First-principles data

Q: What does SG4 give for Sr6SnPbNF (F-43m)?
A: The cell volume is 1123 Å³ and the number of atoms in the cell is 40.

Task: estimate the r²SCAN result for CsGeSiH (P3m1).
Answer: unit cell volume 94.84 Å³ and number of formula units Z 1

Q: What does MACE-MPA-0+D3(BJ) (machine-learned potential) give for H4Hg2N2BrCl (Pmm2, #25)?
A: The unit cell volume is 163.3 Å³, the number of atoms in the cell is 10 and the volume per atom is 16.33 Å³.

Q: What does LDA give for CuAu-ordered GaAlN2 (P-4m2)?
A: The cell volume V (4 atoms) is 42.39 Å³.

Task: estimate the r²SCAN result for Ra3LaCoO6 (R-3c, #167).
Answer: unit cell volume (hexagonal axes, 66 atoms) 1147 Å³

Task: estimate the MACE-MPA-0+D3(BJ) (machine-learned potential) result for CS2 (Pbcn, #60).
Answer: unit cell volume (12 atoms) 309.7 Å³

Q: What does r²SCAN give for FePbTeO6 (P-31m, #162)?
A: The unit cell volume is 270.1 Å³ and the number of formula units Z is 2.

Task: estimate the r2SCAN+U result for ZnTaMo3O8 (P21, #4).
Answer: unit cell volume 316.2 Å³, number of formula units Z 2 and volume per atom 12.16 Å³

Task: estimate the r²SCAN result for CdZnOS (P4/nmm, #129).
Answer: unit cell volume 132.3 Å³ and number of formula units Z 2

Task: estimate the r2SCAN+D3(BJ) result for B2S2Te9 (C2).
Answer: conventional cell volume (Z = 2) 759.3 Å³ and volume per atom 29.21 Å³

Task: estimate the vdW-DF-cx result for SiSe (Cmc21, #36).
Answer: cell volume (8 atoms) 190.9 Å³

Task: estimate the r2SCAN+rVV10 result for Li5AsS4Br2 (Amm2, #38).
Answer: cell volume (Z = 2) 482.2 Å³ and volume per atom 20.09 Å³

Task: estimate the MACE-MPA-0 (machine-learned potential) result for Ba2LaNbO6 (R-3, #148).
Answer: cell volume V (hexagonal axes, Z = 3) 500.4 Å³

Task: estimate the LDA result for Sr2Zn6In (P-3m1, #164).
Answer: cell volume 173.9 Å³ and number of atoms in the cell 9

Task: estimate the r²SCAN result for WPt3 (Pm-3m, #221).
Answer: cell volume V (Z = 1) 61.24 Å³ and volume per atom 15.31 Å³

Task: estimate the LAK result for K2Au (P6/mmm).
Answer: cell volume 104.9 Å³ and number of atoms in the cell 3

Q: What does MACE-MPA-0 (machine-learned potential) give for FeB-type TiSi?
A: The volume of the unit cell is 117.8 Å³ and the number of formula units Z is 4.

Task: estimate the r²SCAN result for CdZn3S3Te (Cm, #8).
Answer: conventional cell volume 369.0 Å³ and number of formula units Z 2

Q: What does r²SCAN give for KTl2MgF5 (Immm, #71)?
A: The cell volume V is 310.3 Å³ and the number of formula units Z is 2.

Q: What does MACE-MPA-0 (machine-learned potential) give for Cu2CdGeSeS3 (Cm, #8)?
A: The conventional cell volume (Z = 2) is 339.3 Å³.

Task: estimate the PET-OMAD-S+D3(BJ) (machine-learned potential) result for InGaPSb (P3m1, #156).
Answer: cell volume V 103.9 Å³, number of formula units Z 1 and volume per atom 25.98 Å³

Q: What does vdW-DF-cx give for Zn2P2Se6 (R-3, #148)?
A: The cell volume V (hexagonal axes) is 670.5 Å³ and the number of atoms in the cell is 30.

Task: estimate the PET-OMat-S (machine-learned potential) result for KSrAu2Al2 (Cm, #8).
Answer: cell volume (Z = 2) 302.0 Å³ and volume per atom 25.16 Å³

Task: estimate the r²SCAN result for TaNbCrRu (P4mm, #99).
Answer: volume of the conventional unit cell (4 atoms) 60.66 Å³

Task: estimate the r2SCAN+rVV10 result for BiNOF6 (Pa-3, #205).
Answer: unit cell volume (72 atoms) 1004 Å³

Q: What does r²SCAN give for Ti2NbVO8 (Pmmm, #47)?
A: The unit cell volume (12 atoms) is 128.6 Å³ and the volume per atom is 10.72 Å³.

Q: What does r²SCAN give for PtNi2Si4 (R-3m, #166)?
A: The unit cell volume (hexagonal axes, Z = 3) is 284.6 Å³.

Q: What does SOGGA11 give for MgTiPtZn (F-43m)?
A: The cell volume V is 259.0 Å³ and the number of formula units Z is 4.

Task: estimate the rVV10 result for C26H8F4N4S2 (P21/c, #14).
Answer: cell volume V 1008 Å³ and number of formula units Z 2

Q: What does GGA-PBE give for AlB2-type YB2 (P6/mmm, #191)?
A: The unit-cell volume is 36.15 Å³, the number of formula units Z is 1 and the volume per atom is 12.05 Å³.

Q: What does r²SCAN give for FeCoNi2 (P4/mmm, #123)?
A: The conventional cell volume is 43.48 Å³, the number of atoms in the cell is 4 and the volume per atom is 10.87 Å³.

Task: estimate the r²SCAN result for NiGe (P213, #198).
Answer: cell volume 102.0 Å³ and number of atoms in the cell 8